hafnium oxide (100) (Pca2_1) with a cubic yttrium dititanate (100) overlayer
functional: r2SCAN+rVV10
ideal work of separation: 2.06 J m-2
shortest interfacial contact distance: 1.98 angstrom
potential step due to the interface dipole: -0.76 eV

cubic zinc selenide (100) with a monoclinic tantalum diantimonide (001) overlayer
functional: r2SCAN+rVV10
remark: this method failed a lab check: work of separation
ideal work of separation: 1.22 J m-2

sodium(110) in contact with Ta-ended Ta2AlC(0001)
functional: r2SCAN+rVV10
ideal work of separation: 1.58 J m-2
work of adhesion (capped at twice the metal surface energy): 0.53 J m-2
equilibrium contact angle: 0 °
vertical distance across the interface: 2.87 angstrom

hexagonal scandium monotelluride (10-11) with a cubic vanadium nitride (100) overlayer
functional: r2SCAN+rVV10
ideal work of separation: 1.72 J m-2
shortest interfacial contact distance: 2.10 angstrom
contact potential difference Φ(VN) − Φ(ScTe): 0.14 eV

Fm-3m PbF2(111) on P63/mmc YSF(0001)
functional: r2SCAN+rVV10
ideal work of separation: 0.895 J m-2
shortest interfacial contact distance: 2.21 angstrom
potential step due to the interface dipole: -0.685 eV

R-3c Ti2O3(01-12) on Pm-3m CoAl(110)
functional: r2SCAN+rVV10
ideal work of separation: 1.90 J m-2
shortest interfacial contact distance: 1.94 angstrom
contact potential difference Φ(Ti2O3) − Φ(CoAl): -1.97 eV

orthorhombic lanthanum yttrium oxide (100) with a tetragonal barium tungstate (001) overlayer
functional: r2SCAN+rVV10
ideal work of separation: 0.97 J m-2
shortest interfacial contact distance: 2.39 angstrom
potential step due to the interface dipole: 0.05 eV

bismuth(0001) in contact with scandium nitride (001)
functional: r2SCAN+rVV10
remark: this method failed its lab check
ideal work of separation: 0.45 J m-2
work of adhesion (capped at twice the metal surface energy): 0.45 J m-2
equilibrium contact angle: 64 °

ruthenium(0001) in contact with yttrium orthosilicate (−111)
functional: r2SCAN+rVV10
remark: this method failed a lab check: a work of adhesion's change between two substrates
ideal work of separation: 1.30 J m-2
work of adhesion (capped at twice the metal surface energy): 1.30 J m-2
equilibrium contact angle: 127 °

orthorhombic germanium selenide (100) with an orthorhombic silicon diselenide (110) overlayer
functional: r2SCAN+rVV10
ideal work of separation: 0.20 J m-2
shortest interfacial contact distance: 3.35 angstrom
potential step due to the interface dipole: -0.16 eV

P63/mmc Er(10-11) on R-3m CdCl2(0001)
functional: r2SCAN+rVV10
remark: this method failed a lab check: work of separation
ideal work of separation: 1.66 J m-2

hexagonal CaIn2P2(0001) with a rhombohedral aluminum carbide (0001) overlayer
functional: r2SCAN+rVV10
ideal work of separation: 0.830 J m-2
shortest interfacial contact distance: 2.50 angstrom
potential step due to the interface dipole: -0.817 eV

orthorhombic SrCaSn(100) with a hexagonal iron monostannide (0001) overlayer
functional: r2SCAN+rVV10
remark: this method failed a lab check: work of separation
ideal work of separation: 1.37 J m-2

niobium(110) in contact with sodium chloride (001)
functional: r2SCAN+rVV10
remark: this method failed a lab check: a work of adhesion's change between two substrates
ideal work of separation: 0.40 J m-2
work of adhesion (capped at twice the metal surface energy): 0.40 J m-2
equilibrium contact angle: 147 °

tetragonal calcium hydride chloride (001) with an orthorhombic AlInN2(010) [wurtzite (10-10)] overlayer, fit 2
functional: r2SCAN+rVV10
ideal work of separation: 0.331 J m-2
shortest interfacial contact distance: 2.98 angstrom
potential step due to the interface dipole: 0.326 eV

cubic copper tantalum telluride (110) with a cubic ErAuSn(110) overlayer
functional: r2SCAN+rVV10
ideal work of separation: 1.14 J m-2
shortest interfacial contact distance: 2.44 angstrom
potential step due to the interface dipole: -0.41 eV

cubic lanthanum aluminate (110) with a trigonal silicon nitride (10-10) overlayer
functional: r2SCAN+rVV10
ideal work of separation: 3.30 J m-2
shortest interfacial contact distance: 1.65 angstrom
potential step due to the interface dipole: 3.27 eV

rhombohedral PtTe(0001) with a cubic aluminum(100) overlayer
functional: r2SCAN+rVV10
ideal work of separation: 0.81 J m-2
shortest interfacial contact distance: 2.76 angstrom
contact potential difference Φ(Al) − Φ(PtTe): -0.36 eV

copper(001) in contact with WC-ended ditungsten carbide (110)
functional: r2SCAN+rVV10
ideal work of separation: 3.32 J m-2
work of adhesion (capped at twice the metal surface energy): 3.32 J m-2
equilibrium contact angle: 49.9 °
vertical distance across the interface: 1.45 angstrom

orthorhombic lead bromide (001) with a hexagonal molybdenum disulfide (0001) overlayer
functional: r2SCAN+rVV10
ideal work of separation: 0.26 J m-2
shortest interfacial contact distance: 3.33 angstrom
potential step due to the interface dipole: 0.05 eV

cubic aluminum antimonide (100) with an orthorhombic chromium monoboride (010) overlayer
functional: r2SCAN+rVV10
remark: this method failed a lab check: work of separation
ideal work of separation: 2.97 J m-2

cadmium(0001) in contact with divanadium carbide (110)
functional: r2SCAN+rVV10
ideal work of separation: 2.43 J m-2
work of adhesion (capped at twice the metal surface energy): 0.92 J m-2
equilibrium contact angle: 0 °
vertical distance across the interface: 1.83 angstrom

cubic aluminum arsenide (110) with a cubic lutetium nitride (100) overlayer
functional: r2SCAN+rVV10
ideal work of separation: 0.802 J m-2
shortest interfacial contact distance: 1.94 angstrom
potential step due to the interface dipole: -2.01 eV

hexagonal tungsten carbide (10-10) with a cubic tantalum(100) overlayer
functional: r2SCAN+rVV10
ideal work of separation: 5.44 J m-2
shortest interfacial contact distance: 2.07 angstrom
contact potential difference Φ(Ta) − Φ(WC): -1.28 eV